First-principles data

C6H13CdNO9 (space group P2_1) was studied in r²SCAN+rVV10, where its CBM effective mass equals 1.00 m_0.
Within r2SCAN meta-GGA, CdIn2Li (space group P4/mmm) is found to have a ΔHf of -0.19 eV/atom.
Within HSE06 hybrid DFT, Cl3FRb2V (space group Immm) (remark: not the ground state) is found to have a calculated band-gap energy of 3.23 eV.
Within r2SCAN meta-GGA, CrMo2 (space group P-3m1) is found to have a free-carrier plasma frequency of 5.04 eV, a root mean square (RMS) electron velocity on the Fermi surface of 6.66 ×10⁵ m/s, a product of electrical resistivity ρ and carrier mean free path λ of 13.3 ×10⁻¹⁶ Ω m², a smallest principal plasma frequency of 4.92 eV, a maximum plasma frequency of 5.28 eV and an electrical resistivity times electron mean free path (ρ·λ) for transport along the best axis of 11.9 ×10⁻¹⁶ Ω m².
Within r2SCAN meta-GGA, Ac2GaPt3Si4 (space group P-4m2) is found to have an ε2^inter(3 eV) of 12 and an ε2^inter(5 eV) of 8.8.
Within r2SCAN meta-GGA, lakargiite (CaO3Zr) (T/K = 600) is found to have a lattice thermal conductivity of 2.5 W m-1 K-1, an isotope-pure lattice thermal conductivity (LTC) of 2.5 W m-1 K-1, a phonon thermal conductivity κph in grains of size 100 nm of 2.2 W m-1 K-1, a lattice thermal diffusivity of 0.83 mm²/s, an isochoric heat capacity Cv of 3.02 MJ/(m³ K) and an anharmonic phonon line width in % of frequency (heat-capacity-weighted average) of 6.9.
Within r2SCAN meta-GGA, the (111) surface of Heusler Rh2MnGe (space group Fm-3m) (ending in Mn over Rh) is found to have a work function of 3.79 eV.
LaMg2Zn2 (space group I4/mmm) (-1% (110) biaxial strain) was studied in DFT (PBEsol), where its lowest ω_opt(Γ) (< 0 if imaginary) equals 94.48 cm-1.
TaTiNb4Ge4 (space group P4/m) (+2.25% biaxial strain in the (110) plane, other dimensions held) was studied in PBEsol+DMFT, where its largest local d moment surviving at long times in the paramagnet equals 0.156 μ_B, its largest instantaneous d-shell magnetic moment equals 1.730 μ_B and its quasiparticle mass enhancement 1/Z equals 1.111.
InS4Sc6 (space group Cmcm) was studied in r2SCAN meta-GGA, where its Drude plasma frequency in the a direction equals 2.6 eV, its Drude plasma frequency along b equals 2.3 eV and its ħω_p,c equals 1.5 eV.
FrH2I (space group Pmmn) was studied in r²SCAN+rVV10, where its hole effective mass along the b axis equals 1.6 m_0, its hole effective mass along the a axis equals 2.1 m_0 and its mh* (∥ c) equals 3.2 m_0.
Within r2SCAN meta-GGA, Rh3Ti4V (space group P4/mmm) is found to have a net spin moment of 0.00 μ_B/atom.